At the revTPSS level, γ-cuprous iodide shows a volume of the unit cell of 215.5 Å³ and a number of formula units Z of 4.
At the revPBE level, monoclinic sodium metathioantimonite shows a volume of the unit cell of 425.6 Å³ and a number of formula units Z of 4.
According to r2SCAN+rVV10, Ba2Pt [Fm-3m] has a unit cell volume of 437.6 Å³, a number of formula units Z of 4 and a volume per atom of 36.47 Å³.
At the DFT-PBE level, tetragonal Cs2LiGaI6 [P4/mmm, tetragonal] shows a volume of the unit cell (Z = 1) of 426.8 Å³.
At the DFT-PBEsol level, hexagonal HfZrIn [P6_3/mmc, hexagonal] shows a conventional cell volume of 127.8 Å³ and a number of atoms in the cell of 6.
According to DFT-r2SCAN, Li2AlGaSe4 [I-4] has a unit cell volume of 371.4 Å³, a number of atoms in the cell of 16 and a volume per atom of 23.21 Å³.
At the DFT-PBEsol level, orthorhombic SnPbGe4 [Imm2, orthorhombic] shows a cell volume of 328.7 Å³ and a number of atoms in the cell of 12.
At the DFT-PBEsol level, MoWMnAl [F-43m] shows a unit-cell volume of 226.5 Å³ and a number of formula units Z of 4.